compound; space group; case; functional; SOC-corrected G₀W₀ bandgap (HSE06 starting point) [eV]; energy separation between spin-up and spin-down conduction band minima from one-shot GW on HSE06 with spin-orbit interaction [eV]; HSE06+G0W0+SOC energy of the lowest empty d level relative to the conduction band minimum [eV]
Cs2MnF4; I4/mmm, No. 139; start: HSE06; spin-polarised G0W0 from HSE06 (with r²SCAN+U's spin-orbit coupling added); 7.39; 0.00; 1.86